DFT results

## Pb3Zn2CdS3Se3 (No. 8)
HSE06 hybrid DFT results
formation energy: -0.6 eV per atom

## Nd2AlO3N (No. 107), T = 600 K
r2SCAN meta-GGA results
frequency below which heat is carried (50%): 85 cm-1
frequency below which heat is carried (90%): 470 cm-1

## BaAg2GeS4 (No. 121)
r2SCAN with independent particles and HSE06's gap results
spread of the onset of absorption between polarisations: 0.24 eV
electronic permittivity by independent particles: 5.73
limiting solar efficiency of a film 30 nm thick: 0.8 %
absorption coefficient at 589 nm: 0.00 per μm

## Cu4Ga3AlO8 (No. 10), neutral gallium vacancy defect (VGa) (site 1 of 3), 32-atom host supercell
HSE06 hybrid DFT results
computed widest gap near the Fermi level: 1.268 eV
computed gap between filled and empty levels: 0.000 eV
net spin moment of the cell: 3 μB
largest spin moment on one atom: 0.284 μB

## BaHg3ZnTe5 (No. 19)
HSE06 hybrid DFT results
computed band gap: 0.8 eV

## La8Ga2Sn (No. 12)
r2SCAN meta-GGA results
plasma frequency: 2.08 eV
rms Fermi velocity: 2.50 ×10⁵ m/s
resistivity times mean free path: 30.4 ×10⁻¹⁶ Ω m²
lowest plasma frequency: 1.81 eV
highest plasma frequency: 2.37 eV
resistivity times mean free path along best axis: 23.5 ×10⁻¹⁶ Ω m²

## Sr2Ga2Ge (No. 12)
HSE06 hybrid DFT results
remark: doubtful: it includes the strain energy of another functional's geometry
formation energy: -0.5 eV per atom

## CdClI (No. 11), two-dimensional crystal, layer number N = 1
PET-OMAD-S+D3(BJ) (machine-learned potential) results
cleavage energy: 0.3 J/m²

## CsCl-type IrAl
Ziman's formula (on r2SCAN's electron-phonon coupling, with PBEsol's spin-orbit correction) results
rise of the phonon-limited resistivity with temperature at 300 K: 0.381 % per K

## ZnZr3N4 (No. 139), fixed MgZr3N4 cell
HSE06 hybrid DFT results
computed band gap: 0.0 eV

## potassium beryllium phosphate (No. 33), carbon incorporated on the oxygen sublattice (CO), 4a position with (x, y, z) = (0.01, 0.59, 0.01)
r2SCAN with HSE06 band edges results
unpaired electrons (charge +2): 0.00
unpaired electrons (charge +1): 1
unpaired electrons (charge 0): 0.00
unpaired electrons (charge -1): 1
unpaired electrons (charge -2): 0.00

## RbCdCrBr6 (No. 149)
r2SCAN+U+rVV10 results
volume: 34 Å³ per atom

## LaCuZn3 (No. 194)
r2SCAN meta-GGA results
absorption of a small sphere in water (400 to 700 nm): 20 μm²/μm³
absorption of a small sphere in water (700 to 1350 nm): 4.3 μm²/μm³

## ZrTa2Al4 (No. 139)
r2SCAN meta-GGA results
shear modulus: 101 GPa
Young's modulus: 246 GPa

## strontium scandate (No. 62), oxygen self-interstitial (O_i), in the growth limit that most favours this defect
r2SCAN with HSE06 band edges results
remark: further charges may be stable
formation energy with Fermi level in mid gap: 2.25 eV

## CuAu-I ordered InGaAs2 (No. 115), zinc incorporated on the gallium sublattice (ZnGa), alloy in an ordered configuration
HSE06 hybrid DFT results
remark: shallow levels aren't counted
only stable charge: -1 e